Simulation summary

## tetragonal calcium molybdate (I41/amd)
GGA-PBE results
volume of the unit cell (Z = 4): 369.7 Å³

## Y2AuZn (P4/mmm)
GGA-PBEsol results
volume of the unit cell (4 atoms): 87.96 Å³
volume per atom: 21.99 Å³